First-principles data

We ran PBEsol on HfTiPt2W2 (Imm2) (on the lattice of HfTiNi2W2) and found that its density of states N(E) averaged over approximately EF ± 0.2 eV is 0.901 states/eV per atom.
We ran r2SCAN+rVV10 on C10H8CdN2O2S2 (P21/c) and found that its elastic stiffness C46 is -0.2 GPa.
We ran r2SCAN+rVV10 on Te2O3F2 (P-1, no. 2) (at 300 K) and found that its lattice thermal conductivity along the a axis within a single 100 nm grain is 2.2 W/m·K, its single-grain lattice thermal conductivity κl (b axis, 100 nm grain) is 2.7 W/m·K and its lattice contribution to the thermal conductivity along c within one grain of size 100 nm is 2.2 W/m·K.
We ran PBEsol on PtAuGa (P6_3/mmc, no. 194) and found that its density of states N(E) averaged over approximately EF ± 0.2 eV is 0.336 states/eV per atom.
We ran r2SCAN on the (111) surface of L12 ZrRh3 (Pm-3m) (ending in ZrRh3 over ZrRh3) and found that its E_vac − EF is 4.4 eV.
We ran r2SCAN+U on TiSnNbO6 (P-31c, no. 163) and found that its phonon band center is 354 cm⁻¹, its Debye temperature from the mean lattice vibrational frequency is 679 K, its largest gap in the phonon spectrum is 17 cm⁻¹, its E_ZPE is 65.8 meV/atom and its specific heat cv at 298 K is 0.487 kJ/(kg K).
When LaNi2RuGa4 (R-3m, no. 166) is calculated with r2SCAN, the mean atomic volume is 17 Å^3/atom.
We ran r2SCAN+U on bixbyite-type Cr2O3 and found that its B/G is 1.89, its longitudinal acoustic velocity is 8.62 km/s, its S-wave velocity VS is 4.80 km/s, its Debye sound velocity vD is 5.34 km/s, its θ_Debye is 738 K and its κL,min is 2.2 W/m·K. As measured, Cr2O3 (R-3c) has a Debye temperature of 600 K (calorimetric). As measured, Cr2O3 (α-Al2O3 type (trigonal), R-3c) has a longitudinal speed of sound of 8.72 km/s (single crystal, 293 K, Hill average, ultrasonic pulse). As measured, Cr2O3 (α-corundum structure, R-3c) has a transverse speed of sound of 4.98 km/s (polycrystal).
We ran r2SCAN on Sr2PtP3 (Fmmm, no. 69) and found that its E_f is -1.0 eV/atom.
When InPO4 (I-4, no. 82) is calculated with HSE06, the calculated minimum direct energy gap is 5.69 eV and the calculated fundamental gap including spin–orbit effects is 5.30 eV. Experimentally, InPO4 (orthorhombic, Cmcm) has a band gap of 4.5 eV.
We ran r2SCAN+rVV10 on BaTe(100) deposited on ScPdSb(110) and found that its work of separation is 0.75 J/m^2, its shortest interatomic distance across the interface is 2.89 Å and its interface dipole barrier is -1.29 eV.
When NiSe2 (P-3m1, no. 164) (+2.4% biaxial strain in the (0001) plane, other dimensions held) is calculated with r2SCAN+D3(BJ), the density of states N(E) averaged over approximately EF ± 0.2 eV is 0.455 states/eV per atom, the Fermi velocity averaged over the Fermi surface is 4.708 10⁵ m/s, the energy difference ΔE with respect to the unstrained lattice is 14.65 meV/atom and the mean in-plane stress (negative in compression) is 5.181 GPa.
We ran r2SCAN+rVV10 on Cd(C2H6OS)2(SCN)2 (P-1) and found that its Vzz(O) is 16.8 ×10²¹ V/m², its quadrupole asymmetry parameter for oxygen is 0.18, its size of the O NMR quadrupolar coupling CQ is 10.4 MHz and its highest nuclear quadrupole resonance frequency of oxygen is 3.10 MHz.
When SrTh2Te5 (I4/mcm, no. 140) is calculated with r2SCAN+rVV10, the D_calc is 7.47 g/cm³, the E_hull (compound itself excluded from the hull) is 35 meV/atom and the atomization energy per atom is 4.94 eV/atom.
We ran r2SCAN on Pd12Au3Sb (P4/mmm) and found that its shear modulus is 41.3 GPa, its E-modulus is 115 GPa, its Poisson coefficient is 0.39, its D_calc is 13.2 g/cm³, its bulk modulus is 172 GPa and its universal elastic anisotropy (AU) is 1.4.
When Ba2HfGeO6 (P4/mmm, no. 123) is calculated with MS1, the E_f is -2.9 eV/atom.
We ran HSE06 + SOC on holes in Zr2ON2 (P1) and found that its Seebeck coefficient at room temperature and a carrier concentration of 1e+18 cm⁻³ is 592 μV K⁻¹, its Seebeck coefficient at room temperature and a carrier concentration of 1e+19 cm⁻³ is 395 μV K⁻¹, its Seebeck coefficient at room temperature and a carrier concentration of 1e+20 cm⁻³ is 206 μV K⁻¹ and its Seebeck coefficient at room temperature and a carrier concentration of 1e+21 cm⁻³ is 61 μV K⁻¹.
When Tl3Cr2SbSe6 (C2/m) is calculated with r2SCAN+rVV10, the barycentre of the filled part of the Sb 5s band referenced to the Fermi energy is -8.78 eV, the Sb 5p electron count per atom (filled states) is 2.4, the Se 4p electron count per atom (filled states) is 4.6 and the barycentre of the filled part of the Se 4p band referenced to the Fermi energy is -3.39 eV.
We ran r2SCAN+rVV10 on Bi5Pd2Ge3Sb5O30 (C2, no. 5) and found that its bulk modulus B0 is 160 GPa.
When Ti5CoZn4 (P4/mmm, no. 123) is calculated with r2SCAN + SOC, the MCA energy is -0.046 meV per magnetic atom and the spin contribution to the magnetization is 0.12 T.
We ran r2SCAN on InVO4-I and found that its elastic stiffness C46 is -0.9 GPa.
We ran r2SCAN with hybrid band edges on amorphous Hf0.9Al0.1O1.67N0.19 on a GaN substrate (remark: a learned potential made the glass; this method failed a lab check: barrier for electrons) and found that its CBO (Hf0.9Al0.1O1.67N0.19 minus GaN) is 1.583 eV.
When CaSnO3 (Pnma) is calculated with r2SCAN (remark: without LO-TO splitting), the highest-frequency Γ mode without LO–TO splitting is 725 cm⁻¹.
We ran r2SCAN+rVV10 on BaIr2Cu (Cm, no. 8) and found that its density of states N(E) averaged over approximately EF ± 0.4 eV is 0.814 states/eV per atom.
When CrSiTe3 (R-3, no. 148) is calculated with r2SCAN+rVV10, the mean atomic volume is 28 Å^3/atom.
We ran r2SCAN on GaSn2Ge (I-42d, no. 122) and found that its DOS(EF) (with SOC) is 0.49 per eV per atom.
We ran r2SCAN on SrTeF6 (C2/m, no. 12) and found that its formation energy relative to the convex hull is 137 meV/atom, its atomization energy per atom is 4.04 eV/atom, its D_calc is 4.37 g/cm³ and its formation energy with SOC is -2.861 eV/atom.
When K2Ag2TeSe4 (C2/m, no. 12) is calculated with r2SCAN+rVV10, the Vzz(K) is -0.76 ×10²¹ V/m², the quadrupole asymmetry parameter for potassium is 0.49, the size of the K NMR quadrupolar coupling CQ is 1.11 MHz, the highest nuclear quadrupole resonance frequency of potassium is 0.580 MHz, the Vzz(Ag) is -1.67 ×10²¹ V/m² and the quadrupole asymmetry parameter for silver is 0.24.
We ran r2SCAN on interstitial hydrogen segregated at the CoSi2(110)/Si(110) interface (1.59×10¹⁴ per cm²) (remark: the contact is strongly strained; an idealized interface; this method failed its lab check) and found that its energy of the interstitial configuration in the interior of silicon, measured from the primary interface site is 1.69 eV, its E(interstitial at interface) − E(main interface site) is 0.00 eV and its E_rel of an interstitial in the CoSi2 interior vs. the main interface site is 0.87 eV.
When Tl3CeTe3 (P21/m) is calculated with r2SCAN+rVV10, the Te 5s electron count per atom (filled states) is 1.7, the barycentre of the filled part of the Te 5s band referenced to the valence band edge Ev is -10.79 eV, the Te 5p electron count per atom (filled states) is 4.4 and the barycentre of the filled part of the Te 5p band referenced to the valence band edge Ev is -2.16 eV.
We ran r2SCAN+U on BaCo(CO3)F2 (P63) and found that its size of the O NMR quadrupolar coupling CQ is 7.10 MHz and its highest nuclear quadrupole resonance frequency of oxygen is 2.01 MHz.
When La3Ga (P6_3/mmc, no. 194) is calculated with r2SCAN (remark: metallic, and in good metals electrons carry most of the heat), the B/G is 2.23, the longitudinal acoustic velocity is 3.08 km/s, the S-wave velocity VS is 1.63 km/s, the Debye sound velocity vD is 1.82 km/s, the θ_Debye is 174 K and the κL,min is 0.36 W/m·K.